[AMSET without the carriers' screening of phonons (r²SCAN's bands fitted to HSE06's, with spin-orbit coupling)] Ag2MgSiSe4 in Pc, temperature: 600, bands: hse06, carriers: electrons, doping: 19: n-type carrier mobility at 600 K computed with AMSET = 94 cm² V⁻¹ s⁻¹, AMSET electron mobility along the second-best axis at 600 K = 91 cm² V⁻¹ s⁻¹, polar optical phonon (POP) fraction of intrinsic electron scattering at 600 K = 95 %, 1/τ_POP (electrons, pure crystal, 600 K) = 90.1 per ps, AMSET carrier mobility at an n-type doping level of 10¹⁹ cm⁻³ and T = 600 K = 73 cm² V⁻¹ s⁻¹, n-type electrical conductivity from AMSET at a carrier density of 10¹⁹ cm⁻³ and T = 600 K = 117 S/cm
[AMSET without the carriers' screening of phonons (r²SCAN's bands fitted to HSE06's, with spin-orbit coupling)] HfSe2 in P-3m1: n-type carrier mobility at 600 K computed with AMSET = 15 cm² V⁻¹ s⁻¹, AMSET power factor at 600 K and optimal electron doping = 28.2 μW/(cm K²), Seebeck coefficient calculated with AMSET at 600 K and an electron concentration of 10¹⁹ cm⁻³ = -456 μV/K, ZT at optimal n-type doping (T = 600 K, assumed κ_L) = 0.77, AMSET electron mobility along the second-best axis at 600 K = 21 cm² V⁻¹ s⁻¹, 1/τ_POP (electrons, pure crystal, 600 K) = 227.9 per ps